First-principles data

formula & space group & case & method & remark & calculated bandgap [eV] & experiment \\
\hline
Mg2Cd5STe6 & R3m & +2.4% biaxial strain in the (0001) plane, other dimensions held & HSE06 & - & 1.25 & - \\
rhombohedral SrCaRhGa & R3m, No. 160 & - & HISS+SOC & - & 0.00 & - \\
triclinic C$_{14}$H$_{14}$Cl$_2$CuN$_2$O$_2$ & P$\bar{1}$, No. 2 & - & HSE06 & - & 3.26 & - \\
cubic NbB$_{12}$ & Fm$\bar{3}$m, No. 225 & - & r²SCAN & - & 0.00 & - \\
Zr$_{0.75}$Ce$_{0.25}$O$_2$ & P2$_1$/c, No. 14 & random substitutional alloy & HSE06 & - & 3.74 & - \\
monoclinic C$_2$H$_4$K$_2$N$_8$O$_2$ & P2$_1$/c, No. 14 & - & HSE06 & - & 5.46 & - \\
tetragonal Sc$_5$Ru$_4$Pt & P4/mmm, No. 123 & - & HSEsol & - & 0.00 & - \\
cubic TiMnFeGa & P$\bar{4}$3m, No. 215 & - & r²SCAN & doubtful & 0.00 & - \\
monoclinic RbNaCdCl$_4$ & P2$_1$/m, No. 11 & - & HSE06 & - & 5.18 & - \\
orthorhombic Hg$_3$SeTe$_2$ & Imm2, No. 44 & on the lattice of Cd3SeTe2 & r²SCAN & - & 0.00 & - \\
wurtzite AlN & P63mc & - & DD-r2SCANH & - & 6.55 & band gap 6.2 eV (wurtzite, 298 K) \\
monoclinic Sn$_3$PtSSe$_7$ & Cm, No. 8 & - & r2SCANh & - & 1.25 & - \\
In2Al2BP5 & Cm & - & r2SCAN+D4 & - & 0.92 & - \\
orthorhombic Rb$_5$LaO$_4$ & Pmmn, No. 59 & - & HSE06 & - & 2.80 & - \\
monoclinic CdZnTe$_2$ & Cm, No. 8 & - & GW (G₀W₀@r2SCAN) & - & 2.04 & - \\
monoclinic Cs$_2$Ce$_2$VSe$_6$ & C2/m, No. 12 & - & HSE06 & - & 0.09 & - \\
triclinic C$_{12}$H$_{10}$F$_{13}$IN$_2$S & P$\bar{1}$, No. 2 & - & r2SCAN+rVV10 & - & 3.47 & - \\
monoclinic Li$_2$Au$_2$SeS & C2/m, No. 12 & -0.5% biaxial strain in the (010) plane & mBJ & - & 1.74 & - \\
monoclinic RbTlMoO$_4$ & P2$_1$/m, No. 11 & - & HSE06 & - & 4.13 & - \\
monoclinic NiTaO$_4$ & P2/c, No. 13 & - & HSE06 & - & 1.57 & - \\
monoclinic ZnGaSiN$_3$ & Cc, No. 9 & - & HSE06 & - & 4.26 & - \\
rhombohedral CsRb$_2$Na$_3$P$_2$ & R$\bar{3}$m, No. 166 & - & revTPSS & - & 0.36 & - \\
monoclinic La$_6$P$_2$Se$_3$S & C2/m, No. 12 & - & HSE06 & - & 0.00 & - \\
trigonal BaSrCaBr$_6$ & P$\bar{3}$1c, No. 163 & - & HSE06 & - & 5.82 & - \\